Within r2SCAN+rVV10, Ta2O11Se2 (R-3m) is found to have a number of 5d electrons per tantalum atom in filled states of 2.3, a mean energy of the filled tantalum 5d states measured from the valence band edge of -3.88 eV, a number of 4p electrons per selenium atom in filled states of 1.4, a mean energy of the filled selenium 4p states measured from the valence band edge of -5.69 eV, a number of 2p electrons per oxygen atom in filled states of 4.9 and a mean energy of the filled oxygen 2p states measured from the valence band edge of -2.37 eV. Sn3Mg2O8 (C2/m) was studied in r2SCAN, where its optical permittivity ε_opt equals 3.43, its lattice contribution to the permittivity ε_latt equals 5.56, its index of refraction equals 1.85, its birefringence δ equals 0.158, its normal-incidence reflectance below the band gap equals 0.089 and its electronic polarizability equals 17.3 Å³ per formula unit. Within r2SCAN+rVV10, ZrPu2Cs3S6 (C2/m) is found to have a formation enthalpy of -1.9 eV/atom. Electrons in Cd4Al6O12Te (I-43m) was studied in r2SCAN + SOC, where its absolute Seebeck coefficient S(T = 300 K) at doping level N = 1e+18 cm⁻³ equals -358 μV K⁻¹, its absolute Seebeck coefficient S(T = 300 K) at doping level N = 1e+19 cm⁻³ equals -173 μV K⁻¹ and its absolute Seebeck coefficient S(T = 300 K) at doping level N = 1e+20 cm⁻³ equals -50 μV K⁻¹. RuCuAgF6 (P42nm) was studied in r2SCAN, where its E_hull equals 77 meV/atom, its cohesive energy equals 3.68 eV/atom and its mass density equals 5.24 g/cm^3. amorphous Ge3Te5S2 was studied in r2SCAN+rVV10 (remark: a learned potential made the glass), where its high-frequency dielectric constant equals 11.6 and its static dielectric constant ε_0 equals 21.4. Within PBEsol, HgKRbTe (F-43m) is found to have a min. optical phonon freq. at Γ (imag. as negative) of 36.32 cm-1, an orientationally averaged electronic relative permittivity ε_r,∞ of 6.803, a polarization-averaged long-wavelength refractive index of 2.608 and a birefringence Δn (n_e − n_o) of 0.000. Within r2SCAN, ZnRhZrSc (P4mm) is found to have a single-crystal elastic constant C11 of 143 GPa, a single-crystal elastic constant C12 of 115 GPa, a single-crystal elastic constant C13 of 101 GPa, a single-crystal elastic constant C33 of 154 GPa, a single-crystal elastic constant C44 of 54.4 GPa and a single-crystal elastic constant C66 of 73.8 GPa. Zr on Sn's site in ZrSnS3 (Pnma) was studied in r2SCAN+rVV10 with HSE06 band edges (remark: further charges may be stable), where its zero-phonon line energy E_ZPL for capture of a hole by the defect with charge +1 equals 1.00 eV, its Franck–Condon relaxation energy on hole trapping by the +1 charge state equals 0.34 eV, its avg. phonon energy (h⁺ capture at q = +1) equals 30 meV, its lower bound on the HR factor for hole capture at charge +1 equals 11.4, its classical NMP hole-capture barrier (initial charge state +1) equals 0.32 eV and its peak emission energy E_em for hole capture at charge +1 (if radiative) equals 0.66 eV. InNi5 (Cmmm) (ferromagnetic (100) planes stacked antiferromagnetically) was studied in r2SCAN, where its mean density of states in a window of roughly ±0.4 eV centred on E_F equals 1.290 states/eV per atom, its max. atomic spin moment m_s equals 0.351 μ_B and its total energy relative to the FM-initialised calculation equals 29.27 meV per Ni atom. Ga2CrS4 (P-3m1) ((0001)-plane biaxial strain: +0.75%) was studied in r2SCAN+rVV10, where its min. optical phonon freq. at Γ (imag. as negative) equals -258.1 cm-1. Within PBEsol, ordered Ta3W0.5Mo0.5 (Fmmm) is found to have a mean density of states in a window of roughly ±0.4 eV centred on E_F of 1.066 states/eV per atom.